{"formula": "Ba₈PtSi₂O₁₄", "sg": "#12", "case": "conduction-band electrons", "xc": "HSE06+SOC", "peak τ-scaled power factor σS²/τ at 300 K [×10¹⁰ W/(m K² s)]": 9.4, "peak τ-scaled power factor σS²/τ at 600 K [×10¹⁰ W/(m K² s)]": 10, "peak τ-scaled power factor σS²/τ at 900 K [×10¹⁰ W/(m K² s)]": 8.8}
{"formula": "Ta₂O₅", "sg": "#51", "case": "conduction-band electrons", "xc": "HSE06+SOC", "highest power factor normalised by the relaxation time at 300 K with a Seebeck coefficient of magnitude no less than 100 microvolts per K [×10¹⁰ W/(m K² s)]": 5.4, "highest power factor normalised by the relaxation time at 600 K with a Seebeck coefficient of magnitude no less than 100 microvolts per K [×10¹⁰ W/(m K² s)]": 18}
{"formula": "ScMo₂O₇F", "sg": "#13", "case": "conduction-band electrons", "xc": "HSE06+SOC", "peak τ-scaled power factor σS²/τ at 300 K [×10¹⁰ W/(m K² s)]": 9.1, "peak τ-scaled power factor σS²/τ at 600 K [×10¹⁰ W/(m K² s)]": 16, "peak τ-scaled power factor σS²/τ at 900 K [×10¹⁰ W/(m K² s)]": 22}
{"formula": "BaGa₂Se₄", "sg": "#66", "case": "conduction-band electrons", "xc": "HSE06+SOC", "highest power factor normalised by the relaxation time at 300 K with a Seebeck coefficient of magnitude no less than 100 microvolts per K [×10¹⁰ W/(m K² s)]": 2.5, "highest power factor normalised by the relaxation time at 600 K with a Seebeck coefficient of magnitude no less than 100 microvolts per K [×10¹⁰ W/(m K² s)]": 8.0}
{"formula": "rhombohedral Ba₂BiTaO₆", "case": "hole-type charge carriers", "xc": "HSE06+SOC", "peak τ-scaled power factor σS²/τ at 300 K [×10¹⁰ W/(m K² s)]": 10, "peak τ-scaled power factor σS²/τ at 600 K [×10¹⁰ W/(m K² s)]": 29, "peak τ-scaled power factor σS²/τ at 900 K [×10¹⁰ W/(m K² s)]": 53}
{"formula": "SrAg₂GeSe₄", "sg": "#23", "case": "hole-type charge carriers", "xc": "HSE06+SOC", "peak τ-scaled power factor σS²/τ at 300 K [×10¹⁰ W/(m K² s)]": 2.7, "peak τ-scaled power factor σS²/τ at 600 K [×10¹⁰ W/(m K² s)]": 7.4, "peak τ-scaled power factor σS²/τ at 900 K [×10¹⁰ W/(m K² s)]": 13}
{"formula": "Sr₃Y₂O₆", "sg": "#139", "case": "conduction-band electrons", "xc": "r2SCAN+SOC", "highest power factor normalised by the relaxation time at 300 K with a Seebeck coefficient of magnitude no less than 100 microvolts per K [×10¹⁰ W/(m K² s)]": 2.7, "highest power factor normalised by the relaxation time at 600 K with a Seebeck coefficient of magnitude no less than 100 microvolts per K [×10¹⁰ W/(m K² s)]": 7.5, "highest power factor normalised by the relaxation time at 900 K with a Seebeck coefficient of magnitude no less than 100 microvolts per K [×10¹⁰ W/(m K² s)]": 17}
{"formula": "Sc₃SnB", "sg": "#221", "case": "hole-type charge carriers", "xc": "r2SCAN+SOC", "remark": "The undoped crystal's own electrons and holes change the coefficient by 10 μV/K or more up to 10²¹ per cm³ at 300 K, up to 10²¹ at 600 K and up to 10²¹ at 900 K, and the second set's often at heavier doping and lower temperature too. Those values hang on the overlap, and on giving electrons and holes the same relaxation time. r2SCAN can close a real gap. HSE06 gives these bands no gap", "peak τ-scaled power factor σS²/τ at 300 K [×10¹⁰ W/(m K² s)]": 6.8, "peak τ-scaled power factor σS²/τ at 600 K [×10¹⁰ W/(m K² s)]": 15, "peak τ-scaled power factor σS²/τ at 900 K [×10¹⁰ W/(m K² s)]": 22}
{"formula": "LaBN₂", "sg": "#2", "case": "hole-type charge carriers", "xc": "HSE06+SOC", "peak τ-scaled power factor σS²/τ at 300 K [×10¹⁰ W/(m K² s)]": 11, "peak τ-scaled power factor σS²/τ at 600 K [×10¹⁰ W/(m K² s)]": 18, "peak τ-scaled power factor σS²/τ at 900 K [×10¹⁰ W/(m K² s)]": 22}
{"formula": "NaBaPdH₃", "sg": "#194", "case": "hole-type charge carriers", "xc": "HSE06+SOC", "peak τ-scaled power factor σS²/τ at 300 K [×10¹⁰ W/(m K² s)]": 11, "peak τ-scaled power factor σS²/τ at 600 K [×10¹⁰ W/(m K² s)]": 26, "peak τ-scaled power factor σS²/τ at 900 K [×10¹⁰ W/(m K² s)]": 36}
{"formula": "CaSi₂B₂O₈", "sg": "#2", "case": "conduction-band electrons", "xc": "HSE06+SOC", "peak τ-scaled power factor σS²/τ at 300 K [×10¹⁰ W/(m K² s)]": 5.6, "peak τ-scaled power factor σS²/τ at 600 K [×10¹⁰ W/(m K² s)]": 19, "peak τ-scaled power factor σS²/τ at 900 K [×10¹⁰ W/(m K² s)]": 31}
{"formula": "SrTaAsO6", "sg": "P312", "case": "electrons", "xc": "r2SCAN+SOC", "peak τ-scaled power factor σS²/τ at 300 K [×10¹⁰ W/(m K² s)]": 4.0, "peak τ-scaled power factor σS²/τ at 600 K [×10¹⁰ W/(m K² s)]": 11, "peak τ-scaled power factor σS²/τ at 900 K [×10¹⁰ W/(m K² s)]": 20}
{"formula": "Ag₂CdGeTe₃Se", "sg": "#8", "case": "hole-type charge carriers", "xc": "r2SCAN+SOC", "remark": "The undoped crystal's own electrons and holes change the coefficient by 10 μV/K or more up to 10¹⁸ per cm³ at 300 K, up to 10¹⁹ at 600 K and up to 10²⁰ at 900 K, and the second set's often at heavier doping and lower temperature too. Those values, of which some even have their sign reversed, hang on the gap, and on giving electrons and holes the same relaxation time. r2SCAN usually makes a gap too narrow. HSE06 gives these bands a gap of 0.50 eV", "peak τ-scaled power factor σS²/τ at 300 K [×10¹⁰ W/(m K² s)]": 11, "peak τ-scaled power factor σS²/τ at 600 K [×10¹⁰ W/(m K² s)]": 31, "peak τ-scaled power factor σS²/τ at 900 K [×10¹⁰ W/(m K² s)]": 48}
{"formula": "BiScO3", "sg": "Pnma", "case": "holes", "xc": "HSE06+SOC", "peak τ-scaled power factor σS²/τ at 300 K [×10¹⁰ W/(m K² s)]": 24, "peak τ-scaled power factor σS²/τ at 600 K [×10¹⁰ W/(m K² s)]": 42, "peak τ-scaled power factor σS²/τ at 900 K [×10¹⁰ W/(m K² s)]": 48}
{"formula": "Sr₂Sb₂O₂Se₃", "sg": "#12", "case": "hole-type charge carriers", "xc": "HSE06+SOC", "highest power factor normalised by the relaxation time at 300 K with a Seebeck coefficient of magnitude no less than 100 microvolts per K [×10¹⁰ W/(m K² s)]": 4.5, "highest power factor normalised by the relaxation time at 600 K with a Seebeck coefficient of magnitude no less than 100 microvolts per K [×10¹⁰ W/(m K² s)]": 24}
{"formula": "CaZnTi2O6", "sg": "C2/c", "case": "holes", "xc": "HSE06+SOC", "peak τ-scaled power factor σS²/τ at 300 K [×10¹⁰ W/(m K² s)]": 8.2, "peak τ-scaled power factor σS²/τ at 600 K [×10¹⁰ W/(m K² s)]": 15, "peak τ-scaled power factor σS²/τ at 900 K [×10¹⁰ W/(m K² s)]": 19}